[GGA-PBEsol] Ni3PdPt4Si4 in I-42m: incompressibility = 229 GPa
[PET-OMat-S (machine-learned potential)] CsF6Fe in R-3: c44 = 4.48 GPa, Poisson's ratio (Voigt–Reuss–Hill average) = 0.304, polycrystalline P-wave velocity = 2.429 km s⁻¹, aggregate shear-wave velocity V_S = 1.288 km s⁻¹, θ_D^el = 161.5 K
[HSE06 hybrid DFT] theta-Al2O3, Ti substitutional on Al, site 4i at 0.34 0 0.18: PL FWHM (300 K, electron capture, initial charge +1) = 0.84 eV
[r2SCAN+rVV10] C16H28Cl6MnN4 in P-1: Pugh's ductility index (B/G) = 2.38, longitudinal elastic wave velocity (v_l) = 4.45 km s⁻¹, transverse speed of sound = 2.31 km s⁻¹, mean sound speed = 2.58 km s⁻¹, Debye temperature T_D = 356 K, lower limit of lattice thermal conductivity = 1.1 W/m·K
[r2SCAN+U] CsFeO2 in Fd-3m: modulus of elasticity in shear = 22 GPa, modulus of elasticity in tension = 61 GPa
[GGA-PBEsol] CoFe2MnNi2 (110) surface in P4mm, 3.5 Å film: near-Fermi-level density of states (DOS, window half-width ≈ 0.2 eV) = 1.230 states/eV per atom, spin polarization near the Fermi level = -54.26 %, highest spin magnetic moment among all atomic sites = 3.679 μB
[BEEF-vdW] Hf3Si4Ta4Ti in Amm2, -1% uniaxial strain along [010]: V/N = 17.5 Å3/atom
[r2SCAN meta-GGA] Sc2Sn3Bi in I41/amd: modulus of elasticity in shear = 31.2 GPa, modulus of elasticity in tension = 80.8 GPa, Poisson coefficient = 0.30, ρ = 7.34 g/cm³, bulk modulus = 64.8 GPa, Ranganathan–Ostoja-Starzewski anisotropy index = 0.51
[r2SCAN meta-GGA] PtAg2Zn5 in I4/mmm: D(E_F) with spin-orbit interaction = 0.26 per eV per atom
[r2SCAN meta-GGA] FeAuZn in P4/nmm: V_zz(Fe) = 4.87 ×10²¹ V/m², EFG asymmetry parameter η at the Fe site = 0.00, V_zz(Zn) = -1.95 ×10²¹ V/m², EFG asymmetry parameter η at the Zn site = 0.00, size of the Zn NMR quadrupolar coupling C_Q = 5.75 MHz, highest zero-field quadrupole resonance frequency of the Zn nuclei = 1.73 MHz
[r2SCAN+rVV10] La3Sb5Ti in P63/mcm: imaginary part of the interband dielectric function at 3 eV = 16, imaginary part of the interband dielectric function at 5 eV = 9.6
[r2SCAN+rVV10 with HSE06 band edges] Al2MgS4 in R-3m, Si substitutional on Al: E_ZPL (hole capture, initial charge -1) = 1.67 eV, relaxation energy for hole capture in charge state -1 = 0.95 eV, average phonon energy for hole capture in charge state -1 = 37 meV, lower bound to the Huang-Rhys S factor for hole capture at a centre in charge state -1 = 25.7, classical hole capture barrier from the configuration coordinate diagram (initial charge -1) = 0.13 eV, luminescence peak if a centre of charge -1 captures a hole radiatively = 0.71 eV
[r2SCAN+rVV10] AlAs2K2Rb in Ibam: formation energy from the elements = -0.64 eV per atom
[r2SCAN+rVV10 with HSE06 band edges] WS2 on Mo0.25W0.75Se2 (remark: this method failed a lab check: barrier for holes): valence band offset E_v(bottom layer) − E_v(top layer) = 0.494 eV
[MS-PBEl] Bi3SbSe8 in P1 (remark: doubtful: it includes the strain energy of another functional's geometry): enthalpy of mixing ΔH_mix from the C2/m end members SbSe2 and BiSe2 = 1.127 meV per atom
[r2SCAN meta-GGA] CMoTa in P4/nmm: lightness in the CIE L*a*b* color space = 80, CIE a* = -2, CIELAB b* = 6, CIELAB chroma C* = 7
[r2SCAN with HSE06 band edges] PbTeO3 in P41, Sb on Te's site: (1+/3+) charge transition level above the VBM = 0.54 eV, (1+/3+) charge transition level below the CBM = 3.29 eV, (1-/1+) charge transition level above the VBM = 1.50 eV, (1-/1+) charge transition level below the CBM = 2.32 eV
[HSE06 hybrid DFT] CInLaTi2 in P4/mmm (remark: doubtful: the cells may be in different spin or electronic states, so their differences needn't come from the stated change; without LO-TO splitting): highest Γ-point phonon frequency = 455 cm^-1
[r2SCAN+rVV10 shifted to the HSE06 gap] La5C2I9 in P-1: calculated onset energy in excess of the band gap E_g = 0.09 eV, direct-transition absorption onset at α = 10 × 10⁴ cm⁻¹ = 2.40 eV, absorption coefficient at 589 nm from direct transitions = 1.2 per μm, η_max of an ideal 0.5 μm thick solar cell (direct transitions only) = 19.9 %
[r2SCAN+SOC] Mg6ZnS2Se5 in R3m (remark: doubtful: it includes the strain energy of another functional's geometry): formation energy from the elements = -1.42 eV per atom
[r2SCAN meta-GGA] CaHf2Ni9 in R-3m: magnetization M = 0.12 μB per atom
[GGA-PBEsol] AlLiTe2 in P-3m1: θ_D^el = 246.8 K
[r2SCAN meta-GGA] ScNbO4 in Pnc2: average QTAIM charge of Sc = 2.15 e, average QTAIM charge of Nb = 2.87 e, average QTAIM charge of O = -1.26 e
[r2SCAN meta-GGA] F3Fr2Tl in Cmcm: specific heat at constant volume at 298 K = 0.206 J g⁻¹ K⁻¹